HSE06 + SOC gives conduction-band electrons in rhombohedral barium cyanamide a highest power factor normalised by the relaxation time at 300 K of 3.8 ×10¹⁰ W/(m K² s), a highest power factor normalised by the relaxation time at 600 K of 9.7 ×10¹⁰ W/(m K² s) and a highest power factor normalised by the relaxation time at 900 K of 15 ×10¹⁰ W/(m K² s). r²SCAN gives ZnHf2S4 (P-4m2) an intermediate-to-maximum principal plasma frequency ratio of 1, a solar absorptance of a flat surface of 63 %, a visible light transmittance of a film 10 nm thick of 84 %, a Q_LSP (−ε′/ε″) at 633 nm of 0.00, a reflectivity at 633 nm of 14 % and a variation of reflectance R with polarisation at 633 nm of 2 points. r²SCAN predicts that orthorhombic Na₂LiAgSe₂ (Ibam) has a hole effective mass along c of 0.39 m_e, an effective mass of holes in the a direction of 0.75 m_e and a hole effective mass along the b axis of 2.2 m_e. r²SCAN+SOC predicts that orthorhombic Ca₂Ni₄InSb₃ (C222) has a D(E) averaged from about 0.4 eV below to about 0.4 eV above E_F of 0.530 states/eV per atom. r²SCAN+rVV10 gives trigonal SrCa₂As₂ (P-3m1) a square root of the c-axis mean-square displacement (MSD) of Sr at 298 K of 0.104 Å, a 298 K rms displacement ⟨u_⊥c²⟩^(1/2) of strontium atoms of 0.114 Å, a square root of the c-axis mean-square displacement (MSD) of Ca at 298 K of 0.115 Å, a 298 K rms displacement ⟨u_⊥c²⟩^(1/2) of calcium atoms of 0.103 Å, a square root of the c-axis mean-square displacement (MSD) of As at 298 K of 0.108 Å and a 298 K rms displacement ⟨u_⊥c²⟩^(1/2) of arsenic atoms of 0.098 Å. r²SCAN + SOC gives LaAgSe2 (Pm) a valence-band spin splitting of 0.00 meV, a conduction-band spin splitting of 0.00 meV and a CB spin-splitting coefficient α of 0.14 eV Å. r²SCAN predicts that triclinic Sr₅Pa₅O₁₈ (P-1) has a volume of 15.7 Å³/atom. r²SCAN predicts that monoclinic RhSnS (P2₁/c) has a conduction-band density-of-states effective mass of 2.9 m_e, an effective density of states at the conduction band edge at 300 K of 1.3e+20 per cm³, an energy separation to the next conduction band of 0.47 eV, a hole effective mass of 0.43 m_e, a m_dh* of 0.88 m_e and a valence band effective density of states N_v at 300 K of 2.1e+19 per cm³.